Calculations on SnGe2Te3 (P4/mmm) with DFT-PBEsol yield a cell volume (Z = 2) of 332.0 Å³ and a volume per atom of 27.67 Å³.

With DFT-HSE06, we obtain for TaNiGe2 (tantalum nickel germanide) (P4/mmm) a volume of the unit cell of 57.98 Å³ and a number of atoms in the cell of 4.

With DFT-r2SCAN, we obtain for intermetallic LaYAgZn (P4mm) a volume of the unit cell of 100.1 Å³ and a number of atoms in the cell of 4.

Calculations on MgAgF3 (magnesium silver fluoride) (R-3) with PET-MAD-S 1.6 (machine-learned potential) yield a unit cell volume (hexagonal axes) of 398.3 Å³ and a number of atoms in the cell of 30.